r2SCAN predicts that neutral copper on the manganese site (Cu_Mn) in A-site-ordered perovskite GdMn4Cu3O12 (supercell of 40 atoms) has a density of states within about 0.4 eV of the Fermi level of 0.160 states/eV per atom, a spin polarisation near the Fermi level of 18.73 %, a net spin moment of the cell of 42.83 μB and a largest spin moment on one atom of 6.958 μB.

r2SCAN gives In5BAs6 (space group Pm) (+2% biaxial strain in (001), no Poisson relaxation) a mean distance to the nearest neighbour of 2.481 Å, a shortest distance from In to its first shell of neighbours of 2.603 Å and a longest distance from In to its first shell of neighbours of 2.812 Å.

r2SCAN+rVV10 predicts that TiC2N6H12F6 (space group C2/m) has a field gradient Vzz (Ti) of 0.47 ×10²¹ V/m², a field gradient's asymmetry (Ti) of 0.70, a quadrupole coupling size (Ti) of 2.81 MHz, a highest NQR line (Ti) of 0.572 MHz, a field gradient Vzz (C) of 2.73 ×10²¹ V/m² and a field gradient's asymmetry (C) of 0.01.

HSE06 gives the (0001) surface of SrMnIrO6 (space group P312) (a half layer of Sr termination above 3 O, from the bulk band edges) a surface ionization energy of 4.38 eV.